V8Ru (space group I4/mmm) by r2SCAN → unit cell volume 237.2 Å³, number of formula units Z 2
LaPtSb (space group P3m1) by r2SCAN → unit cell volume (3 atoms) 76.89 Å³
In5GaN6 (space group P31m) by PET-OMat-S (machine-learned potential) → unit cell volume (Z = 1) 183.4 Å³
CsPbSb (space group Imm2) by PBEsol → unit cell volume (Z = 4) 468.6 Å³
PNO (space group Cc) by PBEsol → unit cell volume 152.6 Å³, number of atoms in the cell 12
Bi2SSe2 (space group Pnma) by PET-MAD-S 1.6 (machine-learned potential) → unit cell volume (20 atoms) 563.4 Å³
Cs4Au2SbP (space group Amm2) by r2SCAN → unit cell volume 623.2 Å³, number of formula units Z 2, volume per atom 38.95 Å³
WRe2Co (space group Cmcm) by r2SCAN → unit cell volume 222.9 Å³, number of atoms in the cell 16
BiTaTe2 (space group P1) by r2SCAN+rVV10 → unit cell volume 231.4 Å³, number of formula units Z 2
In6BrCl5 (space group C2/m) by r2SCAN+rVV10 → unit cell volume 709.9 Å³, number of formula units Z 2
Ta3W (space group Pm-3n) by r2SCAN → unit cell volume 142.1 Å³, number of atoms in the cell 8
chalcopyrite copper aluminum disulfide by PBEsol → unit cell volume 289.2 Å³, number of formula units Z 4